DFT results

crystal	symmetry	system	functional	remark	result
InLaP2S6	P2_1, No. 4	-	r2SCAN meta-GGA	-	average volume per atom 24.8 Å³/atom
silicon (Si)	-	complex of substitutional Au and substitutional Ge	HSE06 hybrid DFT	-	ε(+/0) − E_v 0.24 eV; E_c − ε(+/0) 0.90 eV; ε(0/−) − E_v 0.72 eV; E_c − ε(0/−) 0.43 eV
Al5NiLa3	P31m, No. 157	Ge dopant on an Al site (9-fold site), 1 in 15	BEEF-vdW	-	average DOS within approximately ±0.4 eV of the Fermi level 0.678 states/eV per atom
Ta3ScO9	Pnma, No. 62	-	r2SCAN meta-GGA	-	wavenumber of the lowest-lying optical phonon at the Brillouin zone centre (negative if imaginary) 38.76 cm-1; average high-frequency dielectric constant 5.353; long-wavelength refractive index n_∞ averaged over polarisation directions 2.314
IrMnBr6	R-3, No. 148	-	r2SCAN meta-GGA	-	net magnetization 0.00 μ_B/atom
CoPuBC	P4/nmm, No. 129	-	r2SCAN meta-GGA	-	bulk resistivity times mean free path along the axis where the product is largest 34.1 ×10⁻¹⁶ Ω m²; spin polarisation of the current -46 %
orthorhombic palladium disulfide	Pbca, No. 61	-	r2SCAN + spin-orbit coupling	The undoped crystal's own electrons and holes change the coefficient by 10 μV/K or more up to 10¹⁹ per cm³ at 300 K, up to 10²⁰ at 600 K and up to 10²⁰ at 900 K, and the second set's often at heavier doping and lower temperature too. Those values, of which some even have their sign reversed, hang on the gap, and on giving electrons and holes the same relaxation time. r2SCAN usually makes a gap too narrow. HSE06 gives these bands a gap of 0.86 eV	intrinsic c-axis conductivity normalised by the relaxation time τ at 300 K 0.82 ×10¹⁸ per Ω m s; intrinsic c-axis conductivity normalised by the relaxation time τ at 600 K 4.4 ×10¹⁸ per Ω m s; intrinsic c-axis conductivity normalised by the relaxation time τ at 900 K 9.7 ×10¹⁸ per Ω m s
GaB3As2PSb	Cm	-	DFT-LDA	-	v_t (polycrystal) 4.060 km s⁻¹; Debye temperature from elastic wave velocities 531.2 K
Ba4Sr4Ca5	I4/m	-	r2SCAN meta-GGA	-	absolute value of the nuclear quadrupole coupling constant of strontium 12.0 MHz; highest nuclear quadrupole resonance frequency of strontium 1.99 MHz
C32H26N2O12	P-1, No. 2	-	r2SCAN + spin-orbit coupling	-	spin-splitting energy ΔE (VB) 0.00 meV; linear spin-splitting coefficient for holes 0.00 eV Å; CB spin splitting 0.00 meV; spin-splitting strength α in the conduction band 0.00 eV Å
InZnLa3	Cmcm, No. 63	-	r2SCAN meta-GGA	metallic, and in good metals electrons carry most of the heat	Pugh's ratio B/G 1.98; v_l 3.19 km s⁻¹; v_t 1.75 km s⁻¹; average speed of sound 1.95 km s⁻¹; Debye temperature T_D 185 K; κ_L,min 0.38 W m-1 K-1
La6AsP5	C2/m, No. 12	-	r2SCAN+rVV10	-	interband part of Im ε(ω) at a photon energy of 0.5 eV 11; interband part of Im ε(ω) at a photon energy of 0.75 eV 10; interband part of Im ε(ω) at a photon energy of 1 eV 9.2; interband part of Im ε(ω) at a photon energy of 1.25 eV 8.4; interband part of Im ε(ω) at a photon energy of 1.5 eV 8.0; interband part of Im ε(ω) at a photon energy of 2 eV 8.2
gallium bismuthide (GaBi)	P4/nmm, No. 129	-	r2SCAN+rVV10	-	bulk resistivity times mean free path along the axis where the product is largest 29.0 ×10⁻¹⁶ Ω m²
Gd2(C3H2O6)3·6H2O	R32, No. 155	-	r2SCAN+rVV10 shifted to the HSE06 gap	-	long-wavelength index of refraction 1.55; high-frequency dielectric constant 2.41; real part of the complex refractive index at 589 nm 1.57; long-wavelength Δn 0.039; refractive-index anisotropy at 589 nm 0.041; V_d 61
SnZr3O8	P-43m, No. 215	at 300 K	r2SCAN meta-GGA	-	ω at 50% κ_ph accumulation (100 nm grains) 123 cm-1; ω at 90% κ_ph accumulation (100 nm grains) 313 cm-1
ordered SrSe0.2S0.8	C2/m, No. 12	Se vacancy	r2SCAN+rVV10 with HSE06 band edges	further charges may be stable	zero-phonon line energy E_ZPL for capture of an electron by the defect with charge +2 1.81 eV; d_FC (electron capture, initial charge state +2) 0.52 eV; average vibrational quantum for electron capture by a centre of charge +2 22 meV; S (Huang–Rhys, lower bound) for e⁻ capture at q = +2 23.7; classical activation energy for non-radiative electron capture by a centre of charge +2 0.81 eV; PL band maximum ħω_max for radiative capture of a CBM electron in charge state +2 1.29 eV
AlVTa2N2	P4/nmm, No. 129	-	DFT (PBEsol)	-	wavenumber of the lowest-lying optical phonon at the Brillouin zone centre (negative if imaginary) 61.97 cm-1; ρ_ab (phonon-limited, 300 K) 31.22 uOhm cm; phonon resistivity ρ_ph parallel to c at T = 300 K 231.0 uOhm cm; EPC constant λ 0.994; mean free path of electrons at 300 K 3.420 nm
BiIn4Sb3	I4mm, No. 107	-	HSE06+D3(BJ)	-	formation enthalpy -0.01 eV atom⁻¹
Zr2N2S	P63/mmc	-	r2SCAN + spin-orbit coupling	The undoped crystal's own electrons and holes change the coefficient by 10 μV/K or more up to 10¹⁸ per cm³ at 900 K, and the second set's often at heavier doping and lower temperature too. Those values hang on the gap, and on giving electrons and holes the same relaxation time. r2SCAN usually makes a gap too narrow. HSE06 gives these bands a gap of 1.43 eV	carrier concentration n = p in the undoped material at 600 K 6e+15 per cm³; carrier concentration n = p in the undoped material at 900 K 2.1e+17 per cm³
Sr3CaSe4	Cmmm	-	r2SCAN+rVV10 and r2SCAN	-	α_h 2.06; hole polaron binding energy 57 meV; m_pol (holes) 1.1 m_e; mean longitudinal optical phonon energy 27 meV
FrCeAgS3	Cmcm	-	HSE06 hybrid DFT	-	calculated minimum direct energy gap 2.00 eV; calculated band gap in the presence of spin-orbit coupling 1.68 eV; calculated lowest direct energy gap with spin–orbit effects 1.85 eV
Ba4Ag3Si20	R3c	(01-12) surface	r2SCAN meta-GGA	-	E_surf 0.88 J m⁻²
Co4ZrMg	F-43m, No. 216	-	r2SCAN meta-GGA	-	net magnetization 0.88 μ_B/atom
InLuFr2I6	Fm-3m, No. 225	-	r2SCAN+rVV10	-	convex hull distance ΔE_hull 43 meV atom⁻¹; D_calc 5.21 g/cc; E_form (SOC) -1.393 eV atom⁻¹